First-principles data

When the (100) facet of tetragonal Mg4CuGa (I422, No. 97) (top layer half a layer of CuGa, then 2 Mg) is calculated with DFT (r2SCAN), the surface formation energy is 1.02 J/m2.
When monoclinic Li5NbO5 (C2/c, No. 15) is calculated with DFT (r2SCAN), the formation energy per atom is -2.43 eV/atom.
We ran DFT (r2SCAN) on tetragonal CrTiN (P4/nmm, No. 129) and found that its electronic density of states at the Fermi level N(EF) is 0.24 per eV per atom.
When cubic Co7Pd (Fm-3m, No. 225) is calculated with DFT (r2SCAN), the interband imaginary permittivity ε″ at 0.5 eV is 95, the interband imaginary permittivity ε″ at 0.75 eV is 60, the interband imaginary permittivity ε″ at 1 eV is 35, the interband imaginary permittivity ε″ at 1.25 eV is 27, the interband imaginary permittivity ε″ at 1.5 eV is 18 and the interband imaginary permittivity ε″ at 2 eV is 18.
We ran r2SCAN with HSE06 band edges on a La3Sn7/3C-SiC (100) stack (remark: this method failed its lab check) and found that its Schottky barrier to the conduction band is 0.39 eV and its Schottky barrier to the valence band is 1.83 eV.
When monoclinic Cd3MnFe7GaS16 (C2, No. 5) is calculated with hybrid DFT (HSE06), the theoretical Eg is 2.03 eV.
We ran PET-OMat-S+D3(BJ) (machine-learned potential) on Bi4Sb2S3 (P-3m1) (+2.25% biaxial strain in the (0001) plane) and found that its lowest optical phonon frequency at Γ (imaginary shown as negative) is 24.54 cm⁻¹.
When tetragonal TiMoIr3Co3 (P-4m2, No. 115) is calculated with DFT (PBEsol), the lowest optical phonon frequency at Γ (imaginary shown as negative) is 117.2 cm⁻¹, the phonon-limited basal-plane resistivity at 300 K is 13.02 μΩ cm, the ρc (phonon-limited, 300 K) is 19.99 μΩ cm, the λe-ph is 0.214 and the electron mean free path at 300 K is 9.354 nm.